Q: What does r2SCAN + spin-orbit coupling give for orthorhombic B2Os (Pmmn) (remark: The undoped crystal's own electrons and holes change the coefficient by 10 μV/K or more up to 10²¹ per cm³ at 300 K, up to 10²¹ at 600 K and up to 10²¹ at 900 K, and the second set's often at heavier doping and lower temperature too. Those values, of which some even have their sign reversed, hang on the overlap, and on giving electrons and holes the same relaxation time. r2SCAN can close a real gap. HSE06 gives these bands no gap)?
A: The undoped Seebeck coefficient (300 K) is -2 μV/K, the undoped Seebeck coefficient (600 K) is -4 μV/K and the undoped Seebeck coefficient (900 K) is -6 μV/K.

Q: What does r2SCAN+rVV10 give for cubic perovskite CdCl3Cs?
A: The field gradient Vzz (Cs) is 0.00 ×10²¹ V/m², the field gradient Vzz (Cd) is 0.00 ×10²¹ V/m², the field gradient Vzz (Cl) is 12.5 ×10²¹ V/m², the field gradient's asymmetry (Cl) is 0.00, the quadrupole coupling size (Cl) is 24.7 MHz and the highest NQR line (Cl) is 12.3 MHz.

Q: What does CAM-B3LYP give for ordered Mg0.25Cd0.25Zn0.5Se0.5S0.5 (C2)?
A: The volume is 23.6 Å³ per atom.

Q: What does r2SCAN give for ClN3Nd6S4 (Pnma) (remark: 4f levels left out)?
A: The energy above hull is 59 meV/atom and the density is 5.64 g/cm³.

Task: estimate the r2SCAN result for AsSbSc4Se2 (P2/m).
Answer: interband ε2 (3 eV) 8.8 and interband ε2 (5 eV) 8.3

Task: estimate the HSE06 result for CrPSeS3 (C2/m).
Answer: calculated least direct gap 2.36 eV

Task: estimate the r2SCAN+U+rVV10 result for F11OV3 (P21).
Answer: calculated least direct gap 2.17 eV

Q: What does r2SCAN give for Al4CoSr (Pmma)?
A: The magnetic moment is 0.00 μB per atom.

Task: estimate the r2SCAN+rVV10 result for CsTlCdBr4 (P21/m).
Answer: distance to the next valence band 0.15 eV

Q: What does r2SCAN give for SrMgNiGa (R3m)?
A: The interband ε2 (0.5 eV) is 58, the interband ε2 (0.75 eV) is 39, the interband ε2 (1 eV) is 28, the interband ε2 (1.25 eV) is 18, the interband ε2 (1.5 eV) is 8.8 and the interband ε2 (2 eV) is 9.7.

Task: estimate the r2SCAN with HSE06 band edges result for O-site F in BaGa2O8Si2 (C2/c) (at (0.14, 0.05, 0.4), Wyckoff 8f).
Answer: transition level above valence band (+1/-1) 4.53 eV and transition level below conduction band (+1/-1) 1.47 eV

Task: estimate the HSE06 + spin-orbit coupling result for electrons in the conduction band of CaIn2O4 (Pnma).
Answer: Seebeck coefficient at 300 K (doping 1e+18 per cm³) -332 μV/K, Seebeck coefficient at 300 K (doping 1e+19 per cm³) -150 μV/K and Seebeck coefficient at 300 K (doping 1e+20 per cm³) -41 μV/K

Task: estimate the r2SCAN+rVV10 shifted to the HSE06 gap result for KLu5Se8 (C2/m).
Answer: calculated onset above band gap 0.41 eV, onset of direct absorption at 10 per μm 3.44 eV, direct absorption at 589 nm 0.00 per μm and efficiency of an ideal solar cell 0.5 μm thick by direct absorption 6.0 %

Q: What does r2SCAN give for Mg3Si3Sr(041) (Cmcm) (outermost layer Sr, subsurface Mg)?
A: The tensile surface stress averaged over directions is 0.5 N/m.

Task: estimate the r2SCAN+rVV10 result for Mn-site Fe (site 1 of 2) in BiInMn2O6 (R3) (1-in-8 replacement).
Answer: net spin moment of the cell 33 μB and largest spin moment on one atom 3.994 μB

Q: What does r2SCAN+U give for F3Mn2O (Amm2)?
A: The magnetic moment is 1.50 μB per atom.

Q: What does r2SCAN+rVV10 give for a-SiO2-Y2O3-B2O3 (molar ratio 62.1:24.1:13.8) (remark: a learned potential made the glass)?
A: The Cahill-Pohl minimum thermal conductivity at 300 K is 1.0 W/(m K), the Cahill-Pohl minimum thermal conductivity at high temperature is 1.2 W/(m K), the longitudinal speed of sound is 5.59 km/s and the transverse speed of sound is 3.02 km/s.

Task: estimate the r2SCAN result for LaMgY3 (C2/m).
Answer: calculated band gap 0.00 eV

Q: What does evGW0+BSE give for CSe2 (Pbcn)?
A: The binding energy of the lowest direct exciton is 1.945 eV and the refractive index at 589 nm with excitons is 1.965.

Q: What does r2SCAN give for AlS5Y7 (Cmcm)?
A: The mean Bader charge (Y) is 1.57 e, the mean Bader charge (Al) is -2.25 e and the mean Bader charge (S) is -1.71 e.

Q: What does r2SCAN give for RhTiZr (P4/nmm)?
A: The states at the Fermi level is 0.60 per eV per atom.

Task: estimate the r2SCAN result for CuGaPt2Y (I-4m2).
Answer: mean Bader basin volume (Y) 14.4 Å³, mean Bader basin volume (Pt) 23.9 Å³, mean Bader basin volume (Cu) 13.0 Å³ and mean Bader basin volume (Ga) 13.5 Å³

Task: estimate the r2SCAN result for Au3Ba8Pt (C222).
Answer: resistivity times mean free path along worst axis 42.1 ×10⁻¹⁶ Ω m²

Q: What does r2SCAN give for AuGa4La2Rh3 (P-4m2)?
A: The calculated band gap with spin-orbit coupling is 0.00 eV.

Task: estimate the r2SCAN result for N3TaV2(40-1) (C2/m).
Answer: surface energy 1.63 J/m²

Task: estimate the r2SCAN result for Al3La2PdZn4 (P-4m2).
Answer: interband ε2 (3 eV) 11 and interband ε2 (5 eV) 7.9

Task: estimate the PBEsol result for L10 FePt (P4/mmm) ([100] axis strained by +3%, remaining dimensions unchanged) (remark: without LO-TO splitting).
Answer: highest zone-center phonon 225 cm⁻¹

Q: What does r2SCAN+rVV10 shifted to the HSE06 gap give for RbZnInAs2 (C2/m)?
A: The calculated onset above band gap is 0.14 eV, the onset of direct absorption at 10 per μm is 2.34 eV, the direct absorption at 589 nm is 8.0 per μm and the efficiency of an ideal solar cell 0.5 μm thick by direct absorption is 28.8 %.

Q: What does AM05 give for ordered Ga0.6Al0.4As0.2Sb0.8 (Imm2)?
A: The calculated smallest direct gap is 0.287 eV.

Task: estimate the Boltzmann equation in r2SCAN+rVV10, with Hg's mass set to 112.4 result for ordered Hg0.25Cd0.75S (P-43m) (temperature: 300, mass of: Hg, mass: 112.4).
Answer: mean lattice thermal conductivity at 300 K by the Boltzmann equation in r2SCAN, with one element's mass changed 2.59 W/(m K), lattice thermal conductivity in its best direction at 300 K by the Boltzmann equation in r2SCAN, with one element's mass changed 2.59 W/(m K), lattice thermal conductivity in its worst direction at 300 K by the Boltzmann equation in r2SCAN, with one element's mass changed 2.59 W/(m K), ratio of the best direction's lattice thermal conductivity to the worst's at 300 K by the Boltzmann equation in r2SCAN, with one element's mass changed 1.00, mean lattice thermal conductivity with one isotope of each element at 300 K by the Boltzmann equation in r2SCAN, with one element's mass changed 2.62 W/(m K) and mean width of the phonons, as a share of their frequency, at 300 K by the Boltzmann equation in r2SCAN, with one element's mass changed 2.24 %

Q: What does HSE06 give for F2IKO2(100) (Pca21) (8.3 Å thick layer)?
A: The mean distance to the nearest neighbour is 2.000 Å, the distance between the film's outermost nuclei is 7.255 Å and the shortest distance between two atoms is 1.760 Å.

Q: What does r2SCAN give for BiGdO6Sr2 (P21/c)?
A: The nearest neighbours (Bi–O) is 2.11 Å, the nearest neighbours (Gd–O) is 2.27 Å and the nearest neighbours (Sr–O) is 2.51 Å.